Calculated properties

Ccce AuSn4 (010)/Im-3m W (100) interface | r²SCAN+rVV10 | work per unit area to separate the interface into two free surfaces 2.92 J/m^2 | shortest nearest-neighbor distance across the interface 2.78 Å | interfacial contact potential -0.237 eV
F-43m ErAuSn (100)/Fd-3m Ge (100) interface, fit 2 | r²SCAN+rVV10 | work per unit area to separate the interface into two free surfaces 1.70 J/m^2 | shortest nearest-neighbor distance across the interface 2.54 Å | interface dipole potential step ΔV -0.695 eV
P6_3/mmc NiSb (10-11)/P-3m1 Sb2Te (0001) interface | r²SCAN+rVV10 | work per unit area to separate the interface into two free surfaces 1.25 J/m^2 | shortest nearest-neighbor distance across the interface 2.42 Å | interfacial contact potential 0.110 eV
I4_1/amd Sn (110)/Fm-3m ErAs (100) interface | r²SCAN+rVV10 | work per unit area to separate the interface into two free surfaces 0.824 J/m^2 | shortest nearest-neighbor distance across the interface 3.02 Å | interfacial contact potential 0.511 eV
F-43m ZnTe (110)/R-3m CuAlO2 (01-12) interface | r²SCAN+rVV10 | work per unit area to separate the interface into two free surfaces 0.61 J/m^2 | shortest nearest-neighbor distance across the interface 2.10 Å | interface dipole potential step ΔV 0.41 eV
Fm-3m ScS (100)/F-43m YPtSb (110) interface | r²SCAN+rVV10 (remark: this method failed a lab check: work of separation) | work per unit area to separate the interface into two free surfaces 1.32 J/m^2
P-6m2 TaN (10-10)/F-43m ScNiSb (110) interface | r²SCAN+rVV10 (remark: this method failed a lab check: work of separation) | work per unit area to separate the interface into two free surfaces 1.76 J/m^2
Fm-3m BaO (100)/I-4 InPS4 (100) interface | r²SCAN+rVV10 | work per unit area to separate the interface into two free surfaces 0.28 J/m^2 | shortest nearest-neighbor distance across the interface 3.25 Å | interface dipole potential step ΔV -1.81 eV
Cmcm InBr (010)/Fm-3m BaS (100) interface | r²SCAN+rVV10 | work per unit area to separate the interface into two free surfaces 0.45 J/m^2 | shortest nearest-neighbor distance across the interface 3.03 Å | interface dipole potential step ΔV 0.94 eV
Fm-3m Al (111)/P4/mmm MnAl (201) interface, fit 4 | r²SCAN+rVV10 | work per unit area to separate the interface into two free surfaces 2.83 J/m^2 | shortest nearest-neighbor distance across the interface 2.54 Å | interfacial contact potential -0.0829 eV
Fm-3m HfN (100)/R-3m AgInO2 (01-12) interface | r²SCAN+rVV10 (remark: this method failed a lab check: work of separation) | work per unit area to separate the interface into two free surfaces 3.20 J/m^2
Im-3m Na (100)/I4/m Ti4O5 (001) interface | r²SCAN+rVV10 | work per unit area to separate the interface into two free surfaces 0.623 J/m^2 | shortest nearest-neighbor distance across the interface 2.29 Å | interfacial contact potential 0.641 eV
Fm-3m Cu(110) on F-43m TiCoSb(110) | r²SCAN+rVV10 (remark: this method failed a lab check: work of separation) | work per unit area to separate the interface into two free surfaces 2.63 J/m^2
R-3 BaSnF6 (11-20)/P6_3/mmc MoTe2 (0001) interface | r²SCAN+rVV10 | work per unit area to separate the interface into two free surfaces 0.247 J/m^2 | shortest nearest-neighbor distance across the interface 3.13 Å | interface dipole potential step ΔV 0.152 eV
F-43m CdS(110) on Immm LiC(112) | r²SCAN+rVV10 | work per unit area to separate the interface into two free surfaces 0.967 J/m^2 | shortest nearest-neighbor distance across the interface 2.28 Å | interface dipole potential step ΔV 1.01 eV
P6_3/mmc Tc (0001)/R-3c AlF3 (0001) interface | r²SCAN+rVV10 (remark: this method failed a lab check: work of separation) | work per unit area to separate the interface into two free surfaces 1.09 J/m^2